First-principles data

Formula & Symmetry & Functional & DD-r2SCANH minimum direct gap minus fundamental gap [eV] \\
\hline
ScSb$_3$S$_6$ & R$\bar{3}$ & DD-r2SCANH with spin-orbit coupling & 0.07 \\
Mg$_2$HgZnTe$_4$ & I$\bar{4}$ & DD-r2SCANH with spin-orbit coupling & 0.00 \\
Fe$_2$VAl & Fm$\bar{3}$m & DD-r2SCANH & 0.31 \\
SrCa2Al2N4 & C2 & DD-r2SCANH with spin-orbit coupling & 0.00 \\
double perovskite strontium aluminum niobate & - & DD-r2SCANH with spin-orbit coupling & 0.00 \\
Cu$_2$HgSiSeS$_3$ & Cm & DD-r2SCANH with spin-orbit coupling & 0.00 \\
CuGaOS & P2$_1$/c & DD-r2SCANH with spin-orbit coupling & 0.00 \\
β-TeI & C2/m & DD-r2SCANH with spin-orbit coupling & 0.22 \\
GaAsS3 & Cmc21 & DD-r2SCANH with spin-orbit coupling & 0.34 \\